Computed values

At the DFT-PBEsol level, Ag2PdPt5 (space group Amm2) shows a polycrystalline longitudinal sound velocity of 4.194 km s⁻¹, a polycrystalline transverse sound velocity of 1.905 km s⁻¹ and a Θ_D (elastic) of 257.4 K. At the DFT-PBEsol level, monoclinic ordered Ga0.5Al0.5P0.75Sb0.25 (space group Cm, no. 8) shows a polycrystalline longitudinal sound velocity of 5.883 km s⁻¹, a polycrystalline transverse sound velocity of 3.343 km s⁻¹ and a Θ_D (elastic) of 393.8 K. At the DFT-PBEsol level, orthorhombic Ti2VC3 (space group Immm, no. 71) shows a polycrystalline longitudinal sound velocity of 10.31 km s⁻¹, a polycrystalline transverse sound velocity of 6.270 km s⁻¹ and a Θ_D (elastic) of 975.0 K. According to DFT-PBEsol, monoclinic ordered FrLiHgTe1.5Se0.5 (space group C2, no. 5) has a polycrystalline longitudinal sound velocity of 2.352 km s⁻¹, a polycrystalline transverse sound velocity of 1.338 km s⁻¹ and a Θ_D (elastic) of 139.5 K.